Simulation summary

compound, symmetry, method, "mean width of the phonons, as a share of their frequency, at 300 K by the Boltzmann equation in r2SCAN [%]"
CaC2O4, "Pmna, No. 53", Boltzmann equation in r2SCAN, 9.20